r2SCAN meta-GGA gives InLaO₈P₂ (space group P3̄) a cell volume (12 atoms) of 156.4 Å³.